Computed values

We ran r2SCAN+rVV10 with HSE06 band edges on a H interstitial defect in monoclinic BS₂ (P2₁/c) and found that its unpaired electrons (charge +1) is 0.00, its unpaired electrons (charge 0) is 1 and its unpaired electrons (charge -1) is 0.00. We ran r2SCAN with HSE06 band edges on Li on Sr's site in SrV2O6 (C2/m) (remark: further charges may be stable; The perfect crystal gains by a distortion that a defect or a carrier set off in another calculation, so it is probably unstable at 0 K, and these numbers are for the undistorted form) and found that its unpaired electrons (charge +2) is 1, its unpaired electrons (charge +1) is 0.00 and its unpaired electrons (charge -1) is 0.00. We ran r2SCAN with HSE06 band edges on O vacancy in Sr4Bi2O9 (P21/c) (site 4e at 0.09 0.21 0.55) and found that its unpaired electrons (charge +2) is 0.00 and its unpaired electrons (charge +1) is 1. We ran r2SCAN with HSE06 band edges on Cs vacancy in Cs2UO2(P2O7) (Pmmn) (site 4f at 0.57 0.25 0.49) (remark: further charges may be stable) and found that its unpaired electrons (charge 0) is 1 and its unpaired electrons (charge -1) is 0.00. We ran r2SCAN with HSE06 band edges on Mg on the Al site in YAG (Al₅Y₃O₁₂) (16a site at (0, 0, 0)) and found that its unpaired electrons (charge +1) is 0.00, its unpaired electrons (charge 0) is 1 and its unpaired electrons (charge -1) is 0.00. When Te on the Sb site in hexagonal Ca₃SbBO₃ (P6₃/mmc) is calculated with r2SCAN with HSE06 band edges, the unpaired electrons (charge +1) is 0.00 and the unpaired electrons (charge 0) is 1. When Cl on the S site in I-WCu₂S₄ (I4̄2m) is calculated with r2SCAN+rVV10 with HSE06 band edges, the unpaired electrons (charge +1) is 0.00, the unpaired electrons (charge 0) is 1 and the unpaired electrons (charge -1) is 0.00. We ran r2SCAN with HSE06 band edges on interstitial Ge in MgGeN2 (Cm) (remark: further charges may be stable) and found that its unpaired electrons (charge +4) is 0.00, its unpaired electrons (charge +2) is 0.00, its unpaired electrons (charge +1) is 1 and its unpaired electrons (charge 0) is 0.00.